According to r²SCAN with HSE06 band edges, an O vacancy (V_O) in GaLaOS2 (space group Pbcm) (remark: further charges may be stable) has a zero-phonon line energy E_ZPL for capture of a hole by the defect with charge -2 of 2.67 eV, a reorganization energy for hole capture by the q = -2 defect of 0.52 eV, a mean phonon energy of the q → q + 1 hole-capture transition with q = -2 of 32 meV, a lower limit of the Huang-Rhys parameter for hole capture at q = -2 of 16.4, a classical nonradiative hole-trapping barrier (defect charge -2 before capture) of 2.22 eV and a peak emission energy E_em for hole capture at charge -2 (if radiative) of 2.15 eV. According to r²SCAN+rVV10, Ba2In2Se5 (space group Pbca) has an electron effective mass of 0.30 m0.